Formula & Symmetry & Functional & Result \\
\hline
Ba1 Cs1 H1 O4 Si1 & P2_1, no. 4 & DFT-r2SCAN & cesium electric field gradient (V_zz) -5.54 ×10²¹ V/m²; EFG asymmetry (Cs) 0.89; magnitude of e²qQ/h at the Cs site 0.459 MHz; highest-frequency Cs NQR line 0.090 MHz; barium electric field gradient (V_zz) 12.4 ×10²¹ V/m²; EFG asymmetry (Ba) 0.90 \\
hafnium vanadium gallium carbide (Hf4V2Ga3C3) & C2/c, no. 15 & DFT-r2SCAN & vanadium electric field gradient (V_zz) 2.19 ×10²¹ V/m²; EFG asymmetry (V) 0.54; magnitude of e²qQ/h at the V site 2.75 MHz; highest-frequency V NQR line 0.571 MHz \\
VWF6 & R-3 & r2SCAN+U & vanadium electric field gradient (V_zz) 0.148 ×10²¹ V/m²; EFG asymmetry (V) 0.00; magnitude of e²qQ/h at the V site 0.186 MHz; highest-frequency V NQR line 0.040 MHz; tungsten electric field gradient (V_zz) 25.0 ×10²¹ V/m²; EFG asymmetry (W) 0.00 \\
Zr6Pd7Ga16 & Fm-3m & DFT-r2SCAN & zirconium electric field gradient (V_zz) 4.18 ×10²¹ V/m²; EFG asymmetry (Zr) 0.00; magnitude of e²qQ/h at the Zr site 17.8 MHz; highest-frequency Zr NQR line 5.33 MHz \\
Ti2FeCo3 intermetallic & R-3m, no. 166 & DFT-r2SCAN & cobalt electric field gradient (V_zz) -6.38 ×10²¹ V/m²; EFG asymmetry (Co) 0.10; magnitude of e²qQ/h at the Co site 64.8 MHz; highest-frequency Co NQR line 13.9 MHz \\
Sc8CN3S4 & R-3m & DFT-r2SCAN & carbon electric field gradient (V_zz) 0.18 ×10²¹ V/m²; EFG asymmetry (C) 0.00; nitrogen electric field gradient (V_zz) 0.23 ×10²¹ V/m²; EFG asymmetry (N) 0.71; magnitude of e²qQ/h at the N site 0.113 MHz; highest-frequency N NQR line 0.105 MHz \\
C2 La6 N1 O3 & C2/m, no. 12 & DFT-r2SCAN & carbon electric field gradient (V_zz) 0.14 ×10²¹ V/m²; EFG asymmetry (C) 0.04; nitrogen electric field gradient (V_zz) 0.41 ×10²¹ V/m²; EFG asymmetry (N) 0.12; magnitude of e²qQ/h at the N site 0.203 MHz; highest-frequency N NQR line 0.158 MHz \\
MoCrP2 & P63/mmc & DFT-r2SCAN & molybdenum electric field gradient (V_zz) -3.71 ×10²¹ V/m²; EFG asymmetry (Mo) 0.09; magnitude of e²qQ/h at the Mo site 1.97 MHz; highest-frequency Mo NQR line 0.591 MHz; chromium electric field gradient (V_zz) -3.06 ×10²¹ V/m²; EFG asymmetry (Cr) 0.35 \\
Ti2TaNi2Al5 intermetallic & P4/mbm, no. 127 & DFT-r2SCAN & titanium electric field gradient (V_zz) 3.67 ×10²¹ V/m²; EFG asymmetry (Ti) 0.76; magnitude of e²qQ/h at the Ti site 21.9 MHz; highest-frequency Ti NQR line 4.40 MHz; tantalum electric field gradient (V_zz) 5.25 ×10²¹ V/m²; EFG asymmetry (Ta) 0.00 \\
C3 Sb1 Zr4 & P6_3/mmc, no. 194 & DFT-r2SCAN & antimony electric field gradient (V_zz) -23.9 ×10²¹ V/m²; EFG asymmetry (Sb) 0.00; magnitude of e²qQ/h at the Sb site 314 MHz; highest-frequency Sb NQR line 94.1 MHz \\
Er1 H8 K1 N4 & C2/c, no. 15 & DFT-r2SCAN & potassium electric field gradient (V_zz) 2.20 ×10²¹ V/m²; EFG asymmetry (K) 0.57; magnitude of e²qQ/h at the K site 3.21 MHz; highest-frequency K NQR line 1.69 MHz \\
potassium lithium lead fluoride (KLiPbF6) & P-31c, no. 163 & DFT-r2SCAN & potassium electric field gradient (V_zz) -1.24 ×10²¹ V/m²; EFG asymmetry (K) 0.00; magnitude of e²qQ/h at the K site 1.81 MHz; highest-frequency K NQR line 0.905 MHz; lithium electric field gradient (V_zz) -0.046 ×10²¹ V/m²; EFG asymmetry (Li) 0.00 \\